DFT results

Q: What does Boltzmann equation in r2SCAN+U+rVV10 give for CdCl2-type manganese(II) chloride (temperature: 300)?
A: The mean width of the phonons, as a share of their frequency, at 300 K by the Boltzmann equation in r2SCAN+U is 3.10 % and the share of the lattice thermal conductivity that is tunnelling between modes at 300 K by the Boltzmann equation in r2SCAN+U is 3.00 %.

Task: estimate the Boltzmann equation in r2SCAN+U result for Ni2Mn3O8 (R-3m) (temperature: 300).
Answer: mean width of the phonons, as a share of their frequency, at 300 K by the Boltzmann equation in r2SCAN+U 0.97 % and share of the lattice thermal conductivity that is tunnelling between modes at 300 K by the Boltzmann equation in r2SCAN+U 1.96 %

Task: estimate the Boltzmann equation in r2SCAN+U result for K₁₆Na₂Ni₉O₁₈ (I4/mmm) (temperature: 300).
Answer: mean width of the phonons, as a share of their frequency, at 300 K by the Boltzmann equation in r2SCAN+U 8.25 %